Computed values

r2SCAN predicts that CaPdAs (space group Amm2) has a unit-cell volume of 128.2 Å³ and a number of formula units Z of 2. LDA predicts that hexagonal BaAgGe (space group #187) has a unit cell volume of 80.36 Å³ and a number of atoms in the cell of 3. rSCAN gives rhombohedral SrS (space group #160) a cell volume (hexagonal axes) of 332.3 Å³, a number of atoms in the cell of 12 and a volume per atom of 27.69 Å³. r2SCAN gives zinc blende GaN (space group #216) a volume of the unit cell of 91.36 Å³ and a number of atoms in the cell of 8. r2SCAN+rVV10 predicts that triclinic C14H26CdN2O14S2 (space group #2) has a unit cell volume (Z = 1) of 549.9 Å³. r2SCAN predicts that ScTi2N2 (space group Immm) has a volume of the unit cell of 123.3 Å³, a number of formula units Z of 2 and a volume per atom of 12.33 Å³. r2SCAN predicts that MgFe3B4 (space group Cmcm) has a unit-cell volume (32 atoms) of 280.6 Å³. r2SCAN predicts that tetragonal Ti4NiCd4 (space group #139) has a volume of the unit cell (Z = 2) of 319.5 Å³. r2SCAN+rVV10 gives Bi16Ge16TcTe47 (space group P1) a volume of the conventional unit cell (80 atoms) of 2687 Å³ and a volume per atom of 33.59 Å³. HSEsol predicts that B2 RuSi has a unit cell volume (Z = 1) of 24.04 Å³ and a volume per atom of 12.02 Å³. HSE06 predicts that tetragonal ScMnNi2 (space group #123) has a cell volume of 57.94 Å³, a number of atoms in the cell of 4 and a volume per atom of 14.49 Å³. r2SCAN predicts that Hf5Hg3 (space group I4/mcm) has a cell volume V of 679.4 Å³ and a number of formula units Z of 4. PBEsol predicts that ZrO2 (space group P42/nmc) (remark: doubtful) has a cell volume (Z = 2) of 66.06 Å³. PBEsol gives CuCrS2 (space group R3m) a unit cell volume (hexagonal axes) of 187.8 Å³, a number of formula units Z of 3 and a volume per atom of 15.65 Å³. HSE06+D3(BJ) predicts that monoclinic HfSnO4 (space group #12) has a cell volume V of 159.8 Å³ and a number of atoms in the cell of 12. MACE-MPA-0 (machine-learned potential) gives cubic KBaTiNbO6 (space group #216) a unit cell volume (40 atoms) of 528.5 Å³ and a volume per atom of 13.21 Å³.